formula, functional, remark, calculated forbidden gap width of the dielectric [eV]
a-B0.7Sc0.3O0.91N0.39/4H-SiC, dielectric-dependent PBE0, a learned potential made the glass, 6.175
a-Si0.8Ta0.2O1.8N0.2/4H-SiC, dielectric-dependent PBE0, a learned potential made the glass, 7.414